A neutral vacant Sb site in RbSbS<sub>2</sub> [No. 2] (Wyckoff 2i, x = 0.31, y = 0.42, z = 0.85, antimony-rich growth) was studied in r2SCAN+rVV10, where its defect formation energy without geometry optimisation equals 4.70 eV and its change in net magnetic moment equals 1 μ_B.
La<sub>2</sub>Fe<sub>2</sub>Ge<sub>2</sub>C [No. 12] was studied in DFT (r2SCAN), where its La-site V<sub>zz</sub> equals -4.48 ×10²¹ V/m², its η<sub>Q</sub>(La) equals 0.72, its La NQCC (absolute value) equals 22.3 MHz, its highest NQR transition frequency for La equals 4.52 MHz, its Fe-site V<sub>zz</sub> equals -4.40 ×10²¹ V/m² and its η<sub>Q</sub>(Fe) equals 0.51.
Within DFT (r2SCAN), Cu<sub>2</sub>GaAl<sub>3</sub> [No. 115] is found to have a density of 4.91 g/cc, an energy above the convex hull of competing phases of 3 meV atom⁻¹, a cohesive energy of 3.75 eV per atom and a total DOS at the Fermi energy of 0.27 per eV per atom.
cubic gallium arsenide (110) grown on cubic indium phosphide (110) was studied in r2SCAN+rVV10 with HSE06 band edges, where its hole barrier from GaAs into InP equals 0.41 eV.
Within DFT (r2SCAN), Fe<sub>5</sub>Ni<sub>6</sub>Cu [No. 65] is found to have a N(E<sub>F</sub>) of 0.57 per eV per atom.
Within DFT (r2SCAN), the (110) surface of Rh<sub>6</sub>In<sub>2</sub>Si [No. 225] is found to have a vacuum work function of 4.54 eV.
Within DFT (r2SCAN), GaAl14Si [Amm2] is found to have a N(E<sub>F</sub>) of 0.36 per eV per atom.
Within DFT (r2SCAN), Ag<sub>5</sub>Au<sub>6</sub> [No. 12] is found to have a mean atoms-in-molecules (AIM) charge on Ag of 0.20 e and a mean atoms-in-molecules (AIM) charge on Au of -0.17 e.